| Formula | Space group | Functional | Unit-cell volume (Z = 4) [Å³] | Volume per atom [Å³] |
|---|---|---|---|---|
| orthorhombic MgSiN2 | Pna21 | DFT (LDA) | 166.9 | 10.43 |